Calculated properties

At the GGA-PBEsol level, WMoRb2Cl12 [No. 166] shows a unit cell volume (hexagonal axes) of 1315 Å³ and a number of formula units Z of 3.
At the r²SCAN level, BiFeO3 [R3c] (remark: not the ground state; doubtful) shows a unit cell volume (hexagonal axes) of 380.5 Å³ and a number of atoms in the cell of 30.
At the r²SCAN level, Sr2CaPbO [P4/mmm] shows a volume of the conventional unit cell (Z = 1) of 129.9 Å³.
According to r²SCAN, Al4Ni15V [No. 123] has a conventional cell volume of 218.4 Å³, a number of formula units Z of 1 and a volume per atom of 10.92 Å³.
At the r²SCAN level, Zn3AgCa2 [No. 8] shows a volume of the conventional unit cell (12 atoms) of 254.0 Å³.
At the optB88-vdW level, MoTeSe [No. 160] shows a unit cell volume (hexagonal axes, Z = 3) of 211.2 Å³ and a volume per atom of 23.47 Å³.
At the r²SCAN level, Pd2ZrP2 [No. 164] shows a volume of the conventional unit cell of 82.80 Å³ and a number of formula units Z of 1.
At the r²SCAN level, Ti2ZrHfGe2Si6 [No. 5] shows a unit-cell volume of 375.2 Å³ and a number of formula units Z of 2.
According to PET-MAD-S 1.6+D3(BJ) (machine-learned potential), 1T-HfSe2 [P-3m1] has a unit cell volume of 75.33 Å³, a number of atoms in the cell of 3 and a volume per atom of 25.11 Å³.
At the AM05 level, Mn4ZrHf [No. 216] shows a unit cell volume of 327.0 Å³, a number of formula units Z of 4 and a volume per atom of 13.63 Å³.
At the rev-vdW-DF2 level, Mg3Be2Se5 [No. 160] shows a unit cell volume (hexagonal axes, Z = 3) of 677.3 Å³.
At the rev-vdW-DF2 level, SnMo3Se2Te6 [P3m1] shows a unit cell volume of 306.1 Å³ and a number of atoms in the cell of 12.